Simulation summary

crystal; symmetry; theory; result
In6P3AsSb2; P3m1; PET-OMAD-S (machine-learned potential); "lowest zone-center optical phonon frequency (negative if imaginary) 24.20 cm-1; lattice thermal conductivity (κ_xx + κ_yy + κ_zz)/3 at 300 K 6.156 W/(m·K); in-plane (⊥ c) lattice thermal conductivity at 300 K 7.007 W/(m·K); κ_ph ∥ c at 300 K 4.456 W/(m·K); directionally averaged lattice thermal conductivity at 300 K without isotope scattering 6.171 W/(m·K)"
tetragonal AgLiIn2Se4; I-4; r2SCAN meta-GGA; lowest zone-center optical phonon frequency (negative if imaginary) 40.67 cm-1